{"formula": "Pr6Fe13Ge", "sg": "I4/mcm", "xc": "DFT (r2SCAN)", "remark": "4f moments left out", "net moment per formula unit [μB]": 0.00}
{"formula": "La2MgAl", "sg": "Fm-3m", "xc": "DFT (r2SCAN)", "magnetic moment per formula unit [μB]": 0.00}
{"formula": "orthorhombic TiMnB₃", "sg": "Cmcm", "xc": "DFT (r2SCAN)", "magnetic moment [μB per formula unit]": 0.00}
{"formula": "tetragonal Yb₆Ni₃Al₇O₂₄", "sg": "I4₁/a", "xc": "r²SCAN+U", "remark": "the magnetic order is undecided", "total magnetic moment [μB/formula unit]": 3.00}
{"formula": "BiSnTe", "sg": "P4/nmm", "xc": "r²SCAN+rVV10", "magnetic moment [μB per formula unit]": 0.00}
{"formula": "trigonal LiCo₂Ga₃", "sg": "P-3m1", "xc": "DFT (r2SCAN)", "total spin moment [μB/formula unit]": 0.00}
{"formula": "monoclinic Fe₃Ni₇Pd₂", "sg": "C2/m", "xc": "DFT (r2SCAN)", "total magnetic moment [μB per formula unit]": 14.62}
{"formula": "cubic Ti₃W", "sg": "Fm-3m", "xc": "DFT (r2SCAN)", "total spin moment [μB per formula unit]": 2.17}
{"formula": "monoclinic NiTi(PO₄)₂", "sg": "C2/m", "xc": "r²SCAN+U", "total magnetic moment [μB/formula unit]": 0.00}
{"formula": "hexagonal CuMoF₆", "sg": "P6₃/mmc", "xc": "DFT (PBEsol)", "remark": "another spin order may be lower", "total spin moment per formula unit [μB]": 0.98}
{"formula": "cubic Na₂TlAs", "sg": "Fm-3m", "xc": "DFT (r2SCAN)", "total spin moment per formula unit [μB]": 0.00}
{"formula": "triclinic Mn₂TiRuO₆", "sg": "P-1", "xc": "r²SCAN+U", "remark": "the magnetic order is undecided", "net moment per formula unit [μB]": 8.0}
{"formula": "orthorhombic Ga₅Sb₃Te₃", "sg": "Pmm2", "xc": "r²SCAN+rVV10", "total magnetic moment per formula unit [μB]": 0.00}
{"formula": "SrTcO3", "sg": "Cmc21", "xc": "hybrid DFT (HSE06)", "net moment [μB/formula unit]": 0.00}
{"formula": "tetragonal ThGeO₄", "sg": "I4₁/a", "xc": "hybrid DFT (HSE06)", "total magnetic moment per formula unit [Bohr magnetons]": 0.00}
{"formula": "monoclinic SnCl₃", "sg": "C2", "xc": "DFT (r2SCAN)", "magnetic moment per formula unit [μB]": 0.00}
{"formula": "tetragonal Gd₂ZnSi₂H", "sg": "P4/mbm", "xc": "DFT (r2SCAN)", "net magnetic moment [μB per formula unit]": 0.00}
{"formula": "orthorhombic CuNiBr₄", "sg": "Pmn2₁", "xc": "r²SCAN+U+rVV10", "remark": "the magnetic order is undecided", "magnetic moment [μB per formula unit]": 0.00}
{"formula": "tetragonal Zr₄AlC₄O", "sg": "I4/m", "xc": "DFT (r2SCAN)", "magnetic moment [μB per formula unit]": 0.00}
{"formula": "tetragonal Mn₄Fe₂GeSi", "sg": "P-4m2", "xc": "PBEsol+SOC", "remark": "doubtful", "total spin moment [μB per formula unit]": 4.06}
{"formula": "orthorhombic AuMn₂FeO₄", "sg": "Pmmm", "xc": "DFT (PBEsol)", "remark": "another spin order may be lower", "total spin moment [μB per formula unit]": 10.81}
{"formula": "Cu15B16HSe31S", "sg": "P1", "xc": "r²SCANh", "total spin moment [μB per formula unit]": 0.00}
{"formula": "Zr2CrN", "sg": "R-3m", "xc": "r²SCAN-L", "remark": "another spin order may be lower", "magnetic moment [μB/formula unit]": 3.66}
{"formula": "cubic Al₃SeS₃", "sg": "I-43m", "xc": "DFT (r2SCAN)", "total magnetic moment per formula unit [μB]": 0.00}